Calculated properties

We ran r2SCAN with HSE06 band edges on CoGa/InGaAs2(110) (remark: this method failed a lab check: a barrier's change between two contacts on one III–V crystal; this method failed a lab check: a barrier's change between two nitrides or other such compounds on Si or Ge) and found that its n-type Schottky barrier is -0.06 eV and its p-type Schottky barrier is 0.57 eV.
When La3PdGa5O14 [P321, no. 150] is calculated with r2SCAN meta-GGA (remark: has imaginary modes), the high-frequency dielectric constant is 4.25, the index of refraction (n) is 2.06, the double refraction is 0.064, the sub-bandgap reflectance is 0.120, the electronic polarizability αe is 37.6 Å³ per formula unit and the maximum polar LO phonon wavenumber is 755 1/cm.
We ran r2SCAN meta-GGA on ScAu5Zn4 [P4/mmm] and found that its orbital-resolved DOS at EF for Sc 3d (eV⁻¹ per Sc atom) is 0.70, its orbital-resolved DOS at EF for Au 5d (eV⁻¹ per Au atom) is 0.062 and its orbital-resolved DOS at EF for Zn 3d (eV⁻¹ per Zn atom) is 0.005.
When Gd2ICl5 [Pm] is calculated with r2SCAN+rVV10, the average volume per atom is 26.8 Å^3/atom.